KCuZrSe3 (space group Cmcm), Cu on Zr's site; r²SCAN with HSE06 band edges (remark: further charges may be stable); transition level above valence band (-2/-3): 0.45 eV; transition level below conduction band (-2/-3): 0.56 eV
Ca2AuAs2 (calcium gold arsenide) (space group C2/m, no. 12); r²SCAN; colour CIELAB (L*): 69; colour CIELAB (a*): 3; colour CIELAB (b*): -4; colour CIELAB (C*): 5
CuAlOSe (space group P4/nmm, no. 129); r²SCAN; percent change of axes for 1 percent of volume (a): 0.29; percent change of axes for 1 percent of volume (c): 0.42
Cu2ZnSnS4 (space group I-42m), interstitial H, in the growth that favours it most; r²SCAN with HSE06 band edges (remark: further charges may be stable); formation energy with Fermi level in mid gap: 1.52 eV